Computed values

formula  space group  case  method  remark  result
Ta3TiSc3N8  R-3m  -  DFT (r2SCAN)  -  incompressibility 254 GPa
Ag2CrSe2F  Pmmn  -  DFT (r2SCAN)  -  nearest-neighbour Ag–F distance 2.42 Å; nearest-neighbour Cr–Se distance 2.52 Å
ordered GaSb0.25As0.75  Cmc21  -  GFN1-xTB (tight binding)  -  total-energy difference E − E(ordered P63mc) 0.483 meV/atom
NbLu2KO6  R3  -  DFT-PBEsol  -  E_form -3.02 eV/atom
Mn3Ra2Sb2O2  I4/mmm  -  hybrid DFT (HSE06)  -  calculated smallest valence-to-conduction band separation at the same k-point 1.00 eV
(100)-oriented GaNi7P2 surface  I4/mmm  t_film = 7.2 Å  r²SCAN+rVV10  -  surface energy 2.14 J/m²
CdAg2GeTe2Se2  C2  -  r²SCAN+rVV10  -  barycentre of the filled part of the Se 4p band referenced to the valence band edge E_v -3.11 eV
Ti2ZrO6  P1  -  DFT (r2SCAN)  -  G 68 GPa; tensile modulus 180 GPa
ordered Ga0.25Al0.75N  P-43m  +0.75% isotropic strain within the (111) plane  HSE06+BSE  -  refractive index at 589 nm including excitonic effects 2.281
Zn11CoMg  C2/m  -  DFT (r2SCAN)  -  volume per atom 14.5 Å³/atom
PbSeS  P21212  (2+2) SL  DFT (LDA)  -  strong optical absorption onset E_onset at 10 μm⁻¹ 1.047 eV; reflectivity at 589 nm 35.43 %; real part of the complex refractive index at 589 nm 3.390; extinction coefficient at 589 nm 1.315; real part of the complex refractive index at 193 nm 1.335; extinction coefficient at 193 nm 1.780
iridium(001)/Mg-terminated cubic perovskite-type potassium magnesium fluoride (001)  -  -  r²SCAN+rVV10  -  interfacial distance 2.38 Å
V2O11Se2  C2/c  temp. 600 K  DFT (r2SCAN)  -  median mean free path of heat-carrying phonons 9.4 nm; thermal-conductivity-weighted median phonon group velocity 2.5 km s⁻¹; median relaxation time of heat-carrying phonons 3.4 ps
Ti5Al2C3(0001)/Mg4Nb2O9(0001) junction  -  -  r²SCAN+rVV10  -  shortest interfacial contact distance 2.02 Å; interfacial dipole 3.26 eV
PdMnTe2  R3m  freestanding sheet, layer count 3  rVV10  -  cleavage energy 0.52 J/m²
CuAg2F4  I4/mmm  -  r²SCAN+U  -  E_form -1.43 eV/atom
Ga2CoSe4  I-4  -  DFT (r2SCAN)  -  barycentre of the filled part of the Se 4p band referenced to the valence band edge E_v -2.53 eV
CuSiP2  I-42d  -  r²SCAN-L  doubtful: it includes the strain energy of another functional's geometry  E_form -0.15 eV/atom
matlockite-type PbIF  -  -  r²SCAN+rVV10  -  per-atom electron population of the occupied F(2p) states 5.6; barycentre of the filled part of the F 2p band referenced to the valence band edge E_v -4.38 eV
Cu5Au  C2/m  on the lattice of Cu5In  PET-MAD-S 1.6 (machine-learned potential)  -  lowest zone-centre optic mode frequency (negative when imaginary) 85.66 cm-1
ordered Na0.5Li0.5AcTe2  P2/m  -  r²SCAN+rVV10  -  V_zz(Na) 0.116 ×10²¹ V/m²; EFG asymmetry (Na) 0.13; Na quadrupolar coupling constant C_Q (absolute value) 0.291 MHz; highest nuclear quadrupole resonance frequency of sodium 0.146 MHz; V_zz(Li) 0.012 ×10²¹ V/m²; EFG asymmetry (Li) 0.11
Sr8AgSn2  C2/m  -  DFT (r2SCAN)  -  plasma frequency 1.29 eV; Fermi velocity v_F (rms) 2.71 ×10⁵ m/s; product of electrical resistivity ρ and carrier mean free path λ 88.6 ×10⁻¹⁶ Ω m²; lowest Drude plasma frequency 0.91 eV; highest plasma frequency ω_p in any direction 1.76 eV; electrical resistivity times electron mean free path (ρ·λ) for transport along the best axis 52.6 ×10⁻¹⁶ Ω m²
Mg4Co8Si16O39CNF9  P1  -  r²SCAN+U+rVV10  -  E_form -2.72 eV/atom
Zr6Ru5Cu  Immm  -  DFT (r2SCAN)  -  mean Bader charge on zirconium atoms 1.51 e; mean Bader charge on ruthenium atoms -1.64 e; mean Bader charge on copper atoms -0.88 e